## monoclinic Li2Ti7V2O19 (C2/m)
PBE+U results
unit cell volume: 713.4 Å³
number of atoms in the cell: 60

## KRb2Cu3P2 (R-3m)
PET-OMAD-S (machine-learned potential) results
unit cell volume (hexagonal axes): 585.6 Å³
number of atoms in the cell: 24

## Hf3SSe5 (P3m1)
rVV10 results
unit cell volume (Z = 1): 227.2 Å³

## hexagonal Ti4InSiC2 (P-6m2)
LDA results
unit cell volume: 106.2 Å³
number of formula units Z: 1
volume per atom: 13.28 Å³

## ilmenite-type magnesium metastannate
SOGGA11 results
unit cell volume (hexagonal axes): 350.8 Å³
number of formula units Z: 6

## Sc2O (R-3m)
r2SCAN+rVV10 results
unit cell volume (hexagonal axes, 9 atoms): 138.7 Å³

## orthorhombic Sn3VMo3SbO16 (Cmm2)
r²SCAN results
unit cell volume: 553.0 Å³
number of atoms in the cell: 48

## rhombohedral BaLa2Ir (R-3m)
vdW-DF-cx results
unit cell volume (hexagonal axes): 436.5 Å³
number of formula units Z: 3

## tetragonal Nb2Ru3Al (P4/mmm)
r²SCAN results
unit cell volume (Z = 1): 89.78 Å³

## rock-salt scandium arsenide
BLYP results
unit cell volume (8 atoms): 172.6 Å³

## HfRh3H (Pm-3m)
r²SCAN results
unit cell volume: 62.00 Å³
number of atoms in the cell: 5

## tetragonal Sr4Sb2O (I4mm)
SevenNet-l3i5 (machine-learned potential) results
unit cell volume: 437.3 Å³
number of formula units Z: 2

## Li2NbF6 (P-31m)
r²SCAN results
unit cell volume (Z = 1): 96.75 Å³

## triclinic La7Cu6RhO21 (P-1)
r²SCAN results
unit cell volume: 817.6 Å³
number of atoms in the cell: 70

## rhombohedral Cd3Pr (R-3m)
PET-OMat-S (machine-learned potential) results
unit cell volume (hexagonal axes, 12 atoms): 299.0 Å³
volume per atom: 24.92 Å³

## tetragonal Rh2ZrGa (I4/mmm)
r²SCAN results
unit cell volume: 124.2 Å³
number of atoms in the cell: 8
volume per atom: 15.53 Å³

## monoclinic K2VO2(AsO4) (C2)
r²SCAN results
unit cell volume (Z = 4): 667.2 Å³
volume per atom: 16.68 Å³

## YHgHf2N2 (P63/mmc)
r²SCAN results
unit cell volume: 190.8 Å³
number of atoms in the cell: 12

## tetragonal Li2Gd3Mg13Ru2 (P4/mmm)
r²SCAN results
unit cell volume: 445.0 Å³
number of formula units Z: 1

## NiCu2Au (Pmmm)
r²SCAN results
unit cell volume: 50.84 Å³
number of formula units Z: 1

## CsAlSe2 (C2/c)
r2SCAN+rVV10 results
unit cell volume (16 atoms): 532.2 Å³
volume per atom: 33.26 Å³

## SrMgBr4 (R-3m)
PET-MAD-S 1.6 (machine-learned potential) results
unit cell volume (hexagonal axes): 536.9 Å³
number of atoms in the cell: 18
volume per atom: 29.83 Å³

## tetragonal CoCuAl4 (P4/mmm)
GGA-PBEsol results
unit cell volume (6 atoms): 91.27 Å³

## MnP-type PtGe (Pnma)
PET-OMat-S (machine-learned potential) results
unit cell volume: 134.6 Å³
number of atoms in the cell: 8